We ran PET-OMat-S (machine-learned potential) on ordered ZnGaSnSb$_{2.5}$P$_{0.5}$ (C2) and found that its unit cell volume (24 atoms) is 726.4 Å³.